Computed values

Within HSE06 with spin–orbit coupling, Cd2ZnTe3 [Cc] is found to have a σ/τ in the direction of maximum conductivity at zero doping and T = 900 K of 0.00044 ×10¹⁸ per Ω m s, an intrinsic conductivity per relaxation time σ/τ at 900 K along the second most conductive axis of 0.00044 ×10¹⁸ per Ω m s and a smallest principal value of intrinsic σ/τ at 900 K of 0.00044 ×10¹⁸ per Ω m s.

Within r²SCAN with spin–orbit coupling, Ca1 O3 Pb1 [Pnma, orthorhombic] (remark: The undoped crystal's own electrons and holes change the coefficient by 10 μV/K or more up to 10¹⁸ per cm³ at 900 K, and the second set's often at heavier doping and lower temperature too. Those values hang on the gap, and on giving electrons and holes the same relaxation time. r2SCAN usually makes a gap too narrow. HSE06 gives these bands a gap of 1.70 eV) is found to have an intrinsic σ/τ at 900 K of 0.0059 ×10¹⁸ per Ω m s.